Computed values

Compound	Symmetry	Theory	Real part of the dielectric function at 633 nm	ε_2 at 633 nm
Ru3Sc3GeAs2	#189	r2SCAN meta-GGA	6.2	20
Ga3Sc7N2	#65	r2SCAN meta-GGA	6.3	22